Calculated properties

r2SCAN with HSE06 band edges gives Zr on the Y site (Zr_Y) in YAgSe₂ [P2₁2₁2₁, no. 19] an emission width at 300 K (hole capture at charge 0) of 0.27 eV.
r2SCAN with HSE06 band edges gives Co on the Ta site (Co_Ta) in TbTaO₄ [C2/c, no. 15] an emission width at 300 K (electron capture at charge -1) of 0.62 eV.
r2SCAN+rVV10 with HSE06 band edges gives Mg on the Al site (Mg_Al) in Sr₂TbAlSe₅ [Cmc2₁, no. 36] an emission width at 300 K (electron capture at charge 0) of 0.50 eV.
r2SCAN with HSE06 band edges predicts that Al on Zr's site in Hf7ZrO16 [P-1] has an emission width at 300 K (electron capture at charge 0) of 0.68 eV.
r2SCAN+rVV10 with HSE06 band edges predicts that a Ga-site vacancy (V_Ga) in Ga₄GeSb₂Te [I4̄2m, no. 121] has an emission width at 300 K (hole capture at charge -3) of 0.16 eV.
r2SCAN+rVV10 with HSE06 band edges predicts that F on Se's site in CsAsSe2 [Pbca] (site 8c at 0.14 0.03 0.42) has an emission width at 300 K (electron capture at charge 0) of 0.31 eV.
hybrid DFT (HSE06) predicts that an Al-site vacancy (V_Al) in B3 AlSb (remark: further charges may be stable) has an emission width at 300 K (electron capture at charge -1) of 0.25 eV.
r2SCAN with HSE06 band edges predicts that W on the Ta site (W_Ta) in Li₄TaNb₃O₁₂ [R3, no. 146] (remark: further charges may be stable) has an emission width at 300 K (hole capture at charge 0) of 0.51 eV.